Calculated properties

We ran DFT-LDA on Cu<sub>4</sub>SrBaO<sub>4</sub> [No. 119] and found that its cell volume is 293.7 Å³ and its number of formula units Z is 2.
We ran PET-OMat-S (machine-learned potential) on NiFe<sub>2</sub>Mn [No. 47] and found that its unit-cell volume (Z = 1) is 45.11 Å³ and its volume per atom is 11.28 Å³.
When AlRh<sub>4</sub>Ti<sub>5</sub> [No. 123] is calculated with DFT-LDA, the unit cell volume is 143.2 Å³ and the number of formula units Z is 1.
We ran r2SCAN meta-GGA on Ru<sub>3</sub>Ti<sub>5</sub> [No. 123] and found that its volume of the conventional unit cell (8 atoms) is 119.6 Å³.
We ran GGA-PBEsol on InTe [No. 216] and found that its volume of the conventional unit cell (8 atoms) is 331.9 Å³ and its volume per atom is 41.49 Å³.
When trigonal Te is calculated with PET-OMAD-S+D3(BJ) (machine-learned potential) (remark: doubtful: this method may have relaxed the cell to another structure than the given one), the unit cell volume is 89.17 Å³ and the number of atoms in the cell is 3.
When Al<sub>7</sub>NAs<sub>6</sub> [No. 160] is calculated with r2SCAN meta-GGA, the unit cell volume (hexagonal axes, Z = 3) is 881.6 Å³ and the volume per atom is 20.99 Å³.
We ran GGA-PBE on ZnHgSe<sub>2</sub> [No. 160] and found that its unit-cell volume (hexagonal axes) is 324.1 Å³ and its number of formula units Z is 3.
When NbScO<sub>4</sub> [No. 115] is calculated with GGA-PBE, the volume of the unit cell is 65.02 Å³ and the number of atoms in the cell is 6.
When Pd8TeS [P-4] is calculated with GGA-PBEsol, the unit-cell volume is 155.4 Å³ and the number of formula units Z is 1.
We ran r2SCAN meta-GGA on Mo5Al2C2N [R-3m] and found that its volume of the conventional unit cell (hexagonal axes) is 380.0 Å³, its number of formula units Z is 3 and its volume per atom is 12.67 Å³.
We ran r2SCAN meta-GGA on CuSc<sub>3</sub>C<sub>2</sub> [No. 194] and found that its cell volume V (12 atoms) is 182.4 Å³.
When Ga<sub>2</sub>VZr<sub>6</sub> [No. 189] is calculated with r2SCAN meta-GGA, the unit-cell volume is 186.8 Å³, the number of atoms in the cell is 9 and the volume per atom is 20.76 Å³.
When HgNaCsSe<sub>2</sub> [No. 119] is calculated with PET-OMat-S+D3(BJ) (machine-learned potential), the unit cell volume (Z = 2) is 300.2 Å³.
We ran HSE06+D3(BJ) on Ti3S4Se2 [P3m1] and found that its volume of the conventional unit cell is 167.8 Å³, its number of atoms in the cell is 9 and its volume per atom is 18.64 Å³.
When CuNi<sub>4</sub>Ti [No. 216] is calculated with SevenNet-0 (machine-learned potential), the conventional cell volume (24 atoms) is 286.2 Å³.
When C15 Co<sub>2</sub>Ta is calculated with EAM (force field), the unit cell volume (24 atoms) is 312.6 Å³ and the volume per atom is 13.02 Å³.
When ReMo<sub>2</sub>TiTe<sub>8</sub> [No. 187] is calculated with rev-vdW-DF2, the volume of the conventional unit cell (Z = 1) is 310.4 Å³ and the volume per atom is 25.87 Å³.
When Ni<sub>3</sub>Y<sub>2</sub>CaSb<sub>3</sub> [No. 44] is calculated with GGA-PBE, the volume of the conventional unit cell is 391.9 Å³, the number of atoms in the cell is 18 and the volume per atom is 21.77 Å³.
When TiO<sub>2</sub> [No. 141] is calculated with SevenNet-0+D3(BJ) (machine-learned potential), the volume of the conventional unit cell is 294.9 Å³ and the number of atoms in the cell is 12.
We ran SevenNet-0+D3(BJ) (machine-learned potential) on LiHg2TlS4 [I-42m] and found that its conventional cell volume (16 atoms) is 391.8 Å³.
We ran r2SCAN+U on UTl<sub>2</sub>F<sub>7</sub> [No. 15] and found that its unit cell volume (40 atoms) is 717.6 Å³.
We ran r2SCAN meta-GGA on Os<sub>4</sub>Nb<sub>5</sub>Gd [No. 83] and found that its unit-cell volume is 170.9 Å³, its number of atoms in the cell is 10 and its volume per atom is 17.09 Å³.
When HfZrPt2GaBi [I-4] is calculated with HSE06 hybrid DFT, the unit cell volume (Z = 4) is 505.5 Å³ and the volume per atom is 21.06 Å³.
We ran GGA-PBEsol on rock-salt CsF and found that its unit cell volume (8 atoms) is 210.0 Å³.
We ran r2SCAN+rVV10 on C<sub>4</sub>H<sub>21</sub>NO<sub>6</sub> [No. 11] and found that its volume of the conventional unit cell (64 atoms) is 481.9 Å³.
We ran SevenNet-l3i5 (machine-learned potential) on Al<sub>2</sub>Ru<sub>3</sub>Mn [No. 123] (remark: not the ground state) and found that its volume of the conventional unit cell is 80.34 Å³ and its number of formula units Z is 1.
When CoAsO<sub>4</sub> [No. 30] is calculated with rev-vdW-DF2, the conventional cell volume (Z = 2) is 108.3 Å³ and the volume per atom is 9.023 Å³.
We ran GGA-PBEsol on MnWO4 (manganese tungstate) [No. 13] and found that its volume of the unit cell (12 atoms) is 133.3 Å³ and its volume per atom is 11.11 Å³.
When NbXeBr<sub>5</sub> [No. 2] is calculated with r2SCAN+rVV10, the cell volume V (Z = 2) is 485.0 Å³ and the volume per atom is 34.64 Å³.
We ran r2SCAN meta-GGA on AlBa<sub>6</sub>SbAs [No. 174] and found that its unit cell volume is 369.8 Å³ and its number of formula units Z is 1.
When Li2O [Fm-3m] is calculated with PET-MAD-S 1.6 (machine-learned potential), the volume of the unit cell is 95.59 Å³, the number of formula units Z is 4 and the volume per atom is 7.965 Å³.